DFT results

PET-OMAD-S (machine-learned potential) predicts that LiHfPtAl in F-43m has a cell volume of 246.5 Å³ and a number of formula units Z of 4.
DFT (PBE) predicts that Fe4Ni in R-3m has a cell volume (hexagonal axes, Z = 3) of 175.9 Å³.
DFT (LDA) gives hexagonal Na<sub>3</sub>Sb in P6<sub>3</sub>/mmc, No. 194 a cell volume V of 219.0 Å³ and a number of formula units Z of 2.
PBE+D3(BJ) predicts that TaWS2Se2 in P-6m2 has a cell volume V of 115.9 Å³ and a number of formula units Z of 1.